Calculated properties

When LaInS2 (space group R-3m) is calculated with DD-RSH-CAM with spin-orbit coupling, the computed excess of the least direct gap over the band gap by DD-RSH-CAM is 0.58 eV.
We ran DD-RSH-CAM with spin-orbit coupling on CdZnTe2 (space group I-42d) and found that its computed excess of the least direct gap over the band gap by DD-RSH-CAM is 0.00 eV.